* RaB2O4 (space group Pbcn, No. 60): r²SCAN energy above the ground-state hull 23 meV atom⁻¹, cohesive energy Ec 6.43 eV/atom, mass density 4.90 g/cc, formation energy E_f calculated with spin–orbit coupling (SOC) -2.828 eV/atom
* manganese germanide (Mn3Ge) (space group P6_3/mmc, No. 194): HSE06 D(E) averaged from about 0.2 eV below to about 0.2 eV above EF 0.348 states/eV per atom, spin polarisation in the vicinity of the Fermi level -7.21 %, maximum atom-resolved spin moment 3.360 Bohr magnetons; vs experiment: ordered moment = 2 μB (hexagonal, for Mn, neutron diffraction)
* Rb3Na2US6 (space group C2/m): r2SCAN+rVV10 magnetic polarization J 0.035 T, spin polarization at the Fermi level -99 %
* zirconium niobium oxide (ZrNb2O7) (space group P2_1/c, No. 14): r2SCAN+rVV10 heat of formation -3.18 eV/atom
* cristobalite-type BPO4 (space group I-4): r²SCAN shear elastic modulus 66 GPa, Young modulus 148 GPa
* Ca3Fe2Si3O12 (space group Ia-3d, No. 230): r²SCAN cohesive energy E_coh 6.05 eV/atom
* sodium thallium cadmium fluoride (NaTlCdF6) (space group P4_2nm, No. 102): r²SCAN shortest Tl–F distance 2.17 Å, shortest Cd–F distance 2.21 Å, shortest Na–F distance 2.25 Å
* platinum boride (Pt5B2) (space group C2/c, No. 15): r²SCAN shortest Pt–B distance 2.12 Å
* Hf-Co-Al-In compound Hf3Co6Al2In (space group Immm, No. 71): MACE-MPA-0 (machine-learned potential) heat of formation -0.48 eV/atom
* Fm-3m ThO2(110) on I-42d CuInS2(101), fit 2: r2SCAN+rVV10 with HSE06 band edges VBO (ThO2 relative to CuInS2) -1.47 eV, CBO (ThO2 relative to CuInS2) 3.37 eV
* (101)-oriented chalcopyrite ZnSiN2 surface, top layer half a plane of N, then Zn, from the bulk band edges: HSE06 surface ionisation energy 6.77 eV
* cesium beryllium gallium fluoride (CsBe2GaF8) (space group R-3m, No. 166): r²SCAN hole effective mass mh* in the (001) plane 6.2 mₑ, hole effective mass along the c axis 5.1 mₑ
* ZnxMg1−xGeAs2 (x = 0.375) (space group I-42d, No. 122), randomly substituted solid solution: r²SCAN alloy formation energy relative to the end members 7.2 meV atom⁻¹, mixing enthalpy interaction parameter 0.122 eV per shared site, mass density 4.56 g/cc, relative volume deviation from Vegard's law 0.0 %
* magnesium rhodium aluminum boride (Mg2Rh5AlB2) (space group P4/mbm, No. 127): r²SCAN calculated energy gap 0.00 eV
* Ta2BSb (space group P6_3/mmc, No. 194): r²SCAN N(EF) with SOC 0.24 per eV per atom
* thallium lead indium chloride (Tl2PbIn2Cl6) (space group C2/m, No. 12): HSE06 calculated lowest direct bandgap 2.65 eV, calculated band gap including spin-orbit coupling 2.36 eV, calculated SOC-corrected minimum direct gap 2.51 eV
* calcium titanium oxide (CaTi4O8) (space group P-1, No. 2), (01-1) face: r2SCAN+U+rVV10 surface energy per unit area 0.86 J m-2
* sodium indium protactinium telluride (Na2InPaTe4) (space group P2/m, No. 10): r2SCAN+rVV10 Te 5s electron count per atom (filled states) 1.7, centre of gravity of the occupied Te 5s states with respect to the Fermi energy -11.15 eV, Te 5p electron count per atom (filled states) 4.5, centre of gravity of the occupied Te 5p states with respect to the Fermi energy -2.68 eV
* CdIn2SnP4 (space group P-42m): r2SCAN+rVV10 total magnetic moment per atom 0.00 Bohr magnetons per atom
* cesium gadolinium molybdenum oxide (CsGdMo2O8) (space group P2/c, No. 13): r²SCAN average on-site force constant of Cs 25 N/m, average on-site force constant of Gd 200 N/m, average on-site force constant of Mo 916 N/m, average on-site force constant of O 249 N/m
* Cu-Au-Al compound Cu8AuAl2 (space group C2/m, No. 12): r²SCAN 400–700 nm absorption cross section per volume of a sphere in water in the small-particle limit 23 μm²/μm³, 700–1350 nm absorption cross section per volume of a sphere in water in the small-particle limit 1.4 μm²/μm³
* 3R-MoSe2 (space group R3m, No. 160): r2SCAN+SOC (remark: The undoped crystal's own electrons and holes change the coefficient by 10 μV/K or more up to 10¹⁸ per cm³ at 900 K, and the second set's often at heavier doping and lower temperature too. Those values hang on the gap, and on giving electrons and holes the same relaxation time. r2SCAN usually makes a gap too narrow. HSE06 gives these bands a gap of 1.37 eV) S (undoped, 600 K) -162 μV/K, S (undoped, 900 K) -84 μV/K
* Ti-Fe-Co compound TiFeCo2 (space group Fm-3m, No. 225): r²SCAN max. atomic moment 3.17 Bohr magnetons, magnetic polarization J 1.35 T, magnitude of the spin polarization at the Fermi level 56 %, energetic preference for ferromagnetism over the lowest-lying alternative ordering 168 meV per magnetic atom
* BaAl4Se7 (space group Pc): evGW0 calculated energy gap 4.38 eV
* MoSe2 (0001) on CrCl3 (0001): r2SCAN+rVV10 with HSE06 band edges VBO (MoSe2 relative to CrCl3) 2.77 eV, CBO (MoSe2 relative to CrCl3) 0.260 eV
* Er-Mn-Ni compound ErMnNi4 (space group F-43m, No. 216): BLYP+U total magnetic moment per atom 1.38 Bohr magnetons per atom
* BaPtZn2Ga (space group Imm2): r²SCAN Ba 5p electron count per atom (filled states) 6.0, centre of gravity of the occupied Ba 5p states with respect to the Fermi energy -13.40 eV, Pt 5d electron count per atom (filled states) 9.3, centre of gravity of the occupied Pt 5d states with respect to the Fermi energy -3.15 eV, Zn 3d electron count per atom (filled states) 10, centre of gravity of the occupied Zn 3d states with respect to the Fermi energy -7.41 eV
* a-Hf0.55Sc0.25Al0.2O0.71N0.71: r2SCAN+rVV10 (remark: a learned potential made the glass) ρ 7.32 g/cc
* Ca-La-In-Al compound CaLaInAl (space group F-43m, No. 216): r²SCAN mean Bader basin volume V_Bader of Ca 15.3 Å³, mean Bader basin volume V_Bader of La 26.3 Å³, mean Bader basin volume V_Bader of In 37.0 Å³, mean Bader basin volume V_Bader of Al 34.7 Å³
* HfPoSe4 (space group P2/m, No. 10): r2SCAN+rVV10 energy above the ground-state hull 0.0 meV atom⁻¹, cohesive energy Ec 4.13 eV/atom, mass density 7.05 g/cc, formation energy E_f calculated with spin–orbit coupling (SOC) -0.750 eV/atom
* fcc Co (111) on a cubic C (111) substrate: r2SCAN+rVV10 with HSE06 band edges (remark: this method failed a lab check: a barrier's change between two metals on one substrate) n-SBH 4.50 eV, p-SBH 0.809 eV
* Ti3SiN (space group Cmcm): r²SCAN heat of formation -1.29 eV/atom